* TaO(PO4) [P4/n]: DFT (r2SCAN) frequency of the most intense IR-active phonon from 770 to 1250 cm⁻¹ 1024 cm^-1, relative contribution of the most intense infrared peak in the range 770–1250 cm⁻¹ to the total intensity of the whole spectrum 51 %, IR intensity of the strongest mode between 770 and 1250 cm⁻¹ 5143 km/mol per formula unit, summed intensity of all IR-active modes within 770–1250 cm⁻¹ per unit volume 68.09 km/mol per Å³